First-principles data

When Be8ZrTa3 (space group Fmmm) is calculated with LDA, the density of states within about 0.4 eV of the Fermi level is 0.385 states/eV per atom.

We ran r2SCAN on PaYNa$_{2}$S$_{4}$ (space group P2/m, No. 10) and found that its mean Bader charge (Na) is 0.87 e, its mean Bader charge (Y) is 1.97 e, its mean Bader charge (Pa) is 2.01 e and its mean Bader charge (S) is -1.43 e.

We ran r2SCAN on Bi$_{2}$TbO$_{4}$Cl (space group P4/mmm, No. 123) (T/K = 600) and found that its cubic forces at classical thermal displacements percent of harmonic is 21, its four phonon percent of heat carrying phonons scattering is 14 and its tunnelling percent of conductivity is 10.

We ran r2SCAN on RuZrSi$_{2}$ (space group R$\bar{3}$m, No. 166) and found that its lowest optical phonon at the zone centre (negative if imaginary) is 139.3 cm⁻¹.

We ran LDA on Ca2ScC3 (space group Immm) and found that its density of states within about 0.2 eV of the Fermi level is 0.334 states/eV per atom.

When Co(BC$_{4}$N$_{4}$)$_{2}$·2H$_{2}$O (space group C2, No. 5) is calculated with r2SCAN+rVV10, the site moments (Co) is 2.59 μB.

We ran HSE06+D3 on HgIn4As4Se (space group R3m) and found that its net magnetic moment is 0.00 μB/atom.

When MoNb$_{2}$ (space group I4/mmm, No. 139) is calculated with r2SCAN+rVV10, the ratio of the second-greatest to the greatest of the three principal plasma energies is 1, the share of sunlight that a flat surface absorbs is 32 %, the transmittance of daylight through a film 10 nm thick is 16 %, the plasmonic quality −ε1/ε2 at 633 nm is 0.11, the reflectance at 633 nm is 60 % and the contrast of the reflectance between polarisations at 633 nm is 1 points.